Simulation summary

- Cs4Rb2AuO (space group Cm): r²SCAN ΔE$_{f}$ -0.48 eV per atom
- CoFeN2 (space group R3m): r²SCAN ΔE$_{f}$ 0.02 eV per atom
- silver thallium zirconium sulfide (Ag$_{3}$TlZrS$_{4}$) (space group P$\bar{4}$3m, cubic): PET-OMAD-S (machine-learned potential) lowest optical phonon frequency at Γ (imaginary shown as negative) 41.21 cm⁻¹
- stannite copper zinc silicon sulfide (space group I$\bar{4}$2m, tetragonal): r²SCAN Pugh's ductility index (B/G) 2.29, v$_{l}$ 5.88 km s⁻¹, S-wave velocity V$_{S}$ 3.09 km s⁻¹, mean sound speed 3.45 km s⁻¹, T$_{D}$ 393 K, theoretical minimum κ$_{L}$ 0.98 W m-1 K-1
- Ga4PAsSb2 (space group Pmm2), -0.75% uniaxial strain along [010]: B3PW91 calculated lowest direct bandgap 1.016 eV
- Zr2GaN (space group P63/mmc), on the lattice of Ti2GaN: r²SCAN calculated energy gap 0.00 eV
- interface of β-In$_{0.25}$Al$_{0.75}$GaO$_{3}$ with β-Ga$_{1.75}$In$_{0.25}$O$_{3}$, strained to β-Ga$_{2}$O$_{3}$ (010): a dielectric-dependent hybrid + SOC CBO (β-Ga1.75In0.25O3 relative to β-In0.25Al0.75GaO3) -0.732 eV, calculated band gap E$_{g}$ of β-In0.25Al0.75GaO3 5.541 eV, calculated band gap E$_{g}$ of β-Ga1.75In0.25O3 4.846 eV
- BaSr3Au4 (space group Im-3m): r²SCAN Ba 5d contribution to N(E$_{F}$) in states per eV per Ba atom 0.94, Sr 4d contribution to N(E$_{F}$) in states per eV per Sr atom 0.85, Au 5d contribution to N(E$_{F}$) in states per eV per Au atom 0.050
- Nb$_{0.238}$Mo$_{0.762}$Si$_{2}$ (space group P6$_{2}$22, hexagonal), randomly mixed alloy: r²SCAN energy of mixing 6.3 meV atom⁻¹, regular solution parameter Ω 0.105 eV per shared site, mass per unit volume 6.17 g/cm^3, departure of the cell volume from Vegard's law (positive if larger) -0.1 %
- palladium gold arsenide (Pd$_{3}$AuAs$_{8}$) (space group R$\bar{3}$, rhombohedral): r²SCAN Pd 4d orbital occupancy per atom 9.0, band center ε_4d − E$_{F}$ of occupied Pd states -4.26 eV, Au 5d orbital occupancy per atom 9.3, band center ε_5d − E$_{F}$ of occupied Au states -5.86 eV, As 4s orbital occupancy per atom 1.7, band center ε_4s − E$_{F}$ of occupied As states -11.22 eV
- potassium sodium gold oxide (KNa$_{2}$AuO$_{2}$) (space group Pnnm, orthorhombic), n-type carriers: HSE06 + SOC maximum PF/τ at room temperature 21 ×10¹⁰ W/(m K² s), maximum PF/τ at 600 K 48 ×10¹⁰ W/(m K² s), maximum PF/τ at 900 K 71 ×10¹⁰ W/(m K² s)
- magnesium gallate (space group R3m, rhombohedral): r²SCAN average Bader volume of Mg 4.7 Å³, average Bader volume of Ga 7.5 Å³, average Bader volume of O 13.0 Å³
- gold tin selenide (AuSn$_{3}$Se$_{2}$) (space group I4/mmm, tetragonal), (110) slab, AuSn$_{3}$Se$_{2}$-terminated, with AuSn$_{3}$Se$_{2}$ beneath: r²SCAN+rVV10 electron work function 4.17 eV
- ordered PtSn$_{0.5}$Si$_{0.5}$ (space group Pmmn, orthorhombic): r²SCAN calculated energy gap 0.00 eV
- C$_{10}$H$_{22}$Cl$_{4}$N$_{2}$Pt (space group P2$_{1}$/c, monoclinic): r²SCAN+rVV10 NN N–H separation 1.03 Å, NN H–C separation 1.09 Å, NN Pt–Cl separation 2.31 Å
- V-W compound V$_{2}$W$_{3}$ (space group P$\bar{1}$, triclinic): r²SCAN calculated band gap with SOC 0.00 eV